Computed values

[r2SCAN+rVV10] ScAgBaTe3 (space group Pnma): computed band-gap energy = 0.66 eV
[r²SCAN] TaMnSi (space group Pnma): volume = 13.9 Å³ per atom
[GGA-PBEsol] CuAu2 (space group I4/mmm): heat of formation = -0.04 eV per atom
[GGA-PBE] CaBe2As2 (space group P-3m1): volume = 17.9 Å³ per atom